First-principles data

We ran r²SCAN+U on Y$_4$CoCr$_3$O$_{12}$ (No. 2) and found that its magnetization is 0.16 T.